Calculations on YRuZnSi2 [I-4m2] with PBEsol+DMFT yield an electronic heat capacity coefficient γ of 9.855 mJ/(mol K²).

Calculations on orthorhombic SrPt [Pnma] with DFT-r2SCAN yield an energy above hull of 41 meV/atom, a cohesive energy of 4.60 eV/atom, a states at Fermi level of 0.08 per eV per atom, an unenhanced Sommerfeld coefficient of 0.36 mJ/(mol K²), a density of 8.88 g/cm³ and a formation energy with spin-orbit coupling of -0.802 eV/atom.

Calculations on trigonal Rb2CeCrO4 [P-3m1] with r2SCAN+U yield an energy above hull of 175 meV/atom, a states at Fermi level of 0.39 per eV per atom, an unenhanced Sommerfeld coefficient of 7.28 mJ/(mol K²) and a density of 5.52 g/cm³.

With DFT-r2SCAN, we obtain for Ag3Sn with Ni substituted for 4 of the 18 Ag atoms and Pb for 1 of the 6 Sn atoms (remark: it fails the test of stability) a volume change on forming from the elements of -7.07 %, a heat of formation of 0.0243 eV/atom and an energy above competing phases of 0.11 eV/atom.